Calculated properties

1. intermetallic NaPt (space group P63/mmc, #194): r²SCAN+rVV10 magnetic moment per formula unit 0.00 μB
2. alpha-iron sesquioxide: GGA-PBEsol (remark: in its own antiferromagnetic order) net moment 0.00 μB/formula unit
3. thallium barium fluoride Tl2Ba5F12 (space group R-3m, #166): r²SCAN+rVV10 total magnetic moment 0.00 μB/formula unit
4. silver palladium chloride Ag2PdCl5 (space group P-1, #2): r²SCAN net magnetic moment 0.00 μB per formula unit
5. Tb7As3Se6 (space group P-31m, #162): r²SCAN+rVV10 (remark: 4f moments left out) net magnetic moment 0.00 μB/formula unit
6. Mn2TeCl2 (space group I-4m2, #119): r²SCAN+rVV10 magnetic moment per formula unit 0.00 μB
7. intermetallic Pr2NiSn4 (space group Pnma, #62): r²SCAN (remark: 4f moments left out) magnetic moment 0.00 μB per formula unit
8. intermetallic Mg3Rh3Ga (space group I4mm, #107): LDA total magnetic moment 0.00 μB/formula unit
9. NiPSe3 (space group R3): rev-vdW-DF2 magnetic moment per formula unit 0.00 μB
10. Cs5GdO4 (space group P42/n): GGA-PBE magnetic moment 7.0 μB per formula unit
11. gallium molybdenum oxide Ga2MoO6 (space group P2/c, #13): r²SCAN+rVV10 magnetic moment 0.00 μB/formula unit
12. LiGaSi2As4 (space group I-4, #82): r²SCAN total magnetic moment per formula unit 0.00 Bohr magnetons
13. gadolinium yttrium oxide Gd3Y13O24 (space group P1, #1): r²SCAN (remark: the magnetic order is undecided) total magnetic moment per formula unit 7.00 μB
14. intermetallic PuAl4 (space group Imma, #74): r²SCAN magnetic moment 0.00 μB/formula unit
15. intermetallic BaIn2Ga2 (space group I4/mmm, #139): GGA-PBEsol magnetic moment 0.00 μB/formula unit
16. LiGe (space group P4/mmm): GGA-PBEsol magnetic moment 0.00 μB per formula unit